Simulation summary

With DFT-PBEsol, we obtain for Ti4C2PSe [P-6m2, hexagonal] a ΔEf of -1.15 eV per atom.
With DFT-r2SCAN, we obtain for Bi2MgSnO6 [R3] a Fröhlich α (electrons) of 2.34, a binding energy of the electron polaron of 134 meV, an electron polaron effective mass of 1.2 mₑ, a Fröhlich electron-phonon coupling parameter for holes of 5.11, a hole polaron binding energy of 305 meV and an average LO phonon energy of 55 meV.